Calculated properties

compound; space group; theory; result
NiPdTeO6; P4_2nm; r2SCAN+U; calculated Eg^dir 0.82 eV
Ag2TiSnS4; Pmn2_1; r2SCAN shifted to the HSE06 gap; "calculated onset energy in excess of the band gap Eg 0.04 eV; direct absorption edge (α = 10 μm⁻¹) 2.09 eV; α at 589 nm (direct transitions only) 11 per μm; ideal solar cell efficiency for a 0.5 μm thick absorber with direct absorption only 24.5 %"
CsTl3(SeO3)2; P-3; r2SCAN shifted to the HSE06 gap+SOC; "direct absorption edge (α = 1 μm⁻¹) 3.71 eV; calculated onset energy in excess of the band gap Eg 0.21 eV; direct absorption edge (α = 10 μm⁻¹) 4.06 eV; α at 589 nm (direct transitions only) 0.00 per μm; ideal solar cell efficiency for a 0.5 μm thick absorber with direct absorption only 0.5 %"
InSbSSe2; P3m1; HSE06+D3(BJ); enthalpy of formation -0.49 eV/atom